* Sc6C2Bi3 [I4/mmm, No. 139]: DFT (PBEsol) conventional cell volume (22 atoms) 465.3 Å³
* Pt2NiSi2 [P3m1]: GAM conventional cell volume 156.2 Å³, number of formula units Z 2